Calculated properties

crystal  space group  method  result
matlockite-type SrFCl  -  r²SCAN  volume of the unit cell (Z = 2) 118.9 Å³; volume per atom 19.82 Å³
orthorhombic PtFe2CrZr8  No. 21  PBEsol  cell volume V 448.4 Å³; number of atoms in the cell 24; volume per atom 18.68 Å³
tetragonal PdMg2H4  No. 139  r²SCAN  cell volume V (14 atoms) 127.5 Å³
spessartine garnet Al2Mn3Si3O12  -  rVV10  conventional cell volume 1619 Å³; number of formula units Z 8